MgY2Ag (space group Fm-3m, #225) by DFT (PBEsol) => volume of the conventional unit cell (16 atoms) 393.6 Å³, volume per atom 24.60 Å³
Nb2Ti2CN3 (space group Cmmm, #65) by DFT (PBEsol) => unit cell volume 161.6 Å³, number of atoms in the cell 16
Cs2Sn2Cl5I (space group Amm2, #38) by MACE-MPA-0 (machine-learned potential) => conventional cell volume 775.1 Å³, number of formula units Z 2
B2 MgTl (space group Pm-3m) by DFT (PBEsol) => unit cell volume (Z = 1) 47.29 Å³